When a (100)-oriented surface of Re8OsSiAs20 in C2/m is calculated with r2SCAN meta-GGA, the adsorption energy of whole H2 in r2SCAN is -0.37 eV.